Computed values

formula & space group & system & method & highest power factor normalised by the relaxation time at 300 K [×10¹⁰ W/(m K² s)] & highest power factor normalised by the relaxation time at 600 K [×10¹⁰ W/(m K² s)] & highest power factor normalised by the relaxation time at 900 K [×10¹⁰ W/(m K² s)] \\
\hline
1T-zirconium ditelluride & #164 & conduction electrons & HSE06 with spin–orbit coupling & 6.9 & 20 & 34 \\